Simulation summary

[r2SCAN+rVV10] BiCa2MgSb [Cmc21], at 300 kelvin: median mean free path of heat-carrying phonons = 31 nm, median speed of heat-carrying phonons = 2.0 km s⁻¹, κ-weighted median phonon relaxation time = 13 ps
[r2SCAN] RuV3W2 [P4/mmm]: L* = 82, a* = -1, CIELAB yellow-blue coordinate b* = 2, chroma in the CIE L*a*b* colour space = 2
[PET-OMAD-S (machine-learned potential)] MgPd2Pt [P4/mmm]: lowest optical phonon frequency at Γ (imaginary shown as negative) = 137.2 cm-1
[r2SCAN] Al2NbTi [I4/mmm]: mean E_vac for a set of vacancies = 2.11 eV
[r2SCAN with HSE06 band edges] As2Ga2Sr [P2/m], V_Sr defect, 1a site at x = 0, y = 0, z = 0, growth conditions giving the lowest defect formation energy (remark: further charges may be stable): formation energy ΔE_f with the Fermi level at the center of the bandgap = 0.50 eV
[r2SCAN shifted to the HSE06 gap] YScPt2Sb2 [Pm]: refractive index at 589 nm at 33° to the c axis = 4.79, refractive index at 589 nm for light polarized at 13° to a = 4.82, b-axis refractive index at 589 nm = 4.82
[r2SCAN] Al3HfIr2 [Pmc21]: elastic stiffness constant C11 = 237 GPa, elastic stiffness constant C12 = 114 GPa, elastic stiffness constant C13 = 115 GPa, elastic stiffness constant C22 = 324 GPa, elastic stiffness constant C23 = 152 GPa, elastic stiffness constant C33 = 333 GPa
[r2SCAN+rVV10] monolayer α-In2Se3 (octahedral In down) on Pd(110): work per unit area to rigidly separate the interface = 1.86 J m-2, interface distance d = 1.85 angstrom, WF of the contact = 4.80 eV, vacuum-level shift ΔE_vac upon sheet adsorption = -0.691 eV
[PBEsol] As7Ga8P [R3m]: formation energy per atom = -0.32 eV per atom
[rVV10] F [R-3m], at 4.5 GPa: lowest optical phonon frequency at Γ (imaginary shown as negative) = 65.68 cm-1
[r2SCAN+rVV10] PdAu2Te4 [Imma]: L* = 77, a* = -1, CIELAB yellow-blue coordinate b* = 5, chroma in the CIE L*a*b* colour space = 5
[r2SCAN+rVV10] HfIr2Sc [Fm-3m]: mean atomic volume = 16.9 A^3/atom
[r2SCAN] Al3CuLa2 [Fmmm]: aluminum 3p occupation number per atom = 2.3, Al 3p-band center vs. E_F (occupied states) = -1.87 eV
[r2SCAN] Ru2Y5 [C2/c]: elastic stiffness constant C46 = -1.7 GPa
[r2SCAN+rVV10] C10H18BaN2O18 [C2/m]: energy offset between the first and second valence bands = 0.02 eV
[r2SCAN+U] CrNa4O4 [P-1]: distance to the convex hull = 0.0 meV/atom, volumetric mass density = 2.85 g cm⁻³